Simulation summary

GaB$_3$PAs$_3$ (space group No. 8)
functional: DFT (PBEsol)
transverse speed of sound in a polycrystal: 4.407 km/s
elastic Debye temperature: 586.5 K

BiTi$_2$Sb (space group No. 4)
functional: PET-MAD-S 1.6 (machine-learned potential)
transverse speed of sound in a polycrystal: 2.294 km/s
elastic Debye temperature: 276.9 K